Calculated properties

formula  space group  functional  result
cubic MgRhSb  #216  r2SCAN meta-GGA  crystal density 6.93 g/cm^3; formation energy with respect to competing phases 31 meV atom⁻¹; cohesion energy 3.81 eV/atom; electronic density of states at the Fermi level N(E$_{F}$) 0.56 per eV per atom
Sc2TiGaO  P4/mmm  GGA-PBEsol  softest optical mode frequency at q = 0 (negative if unstable) 128.6 cm^-1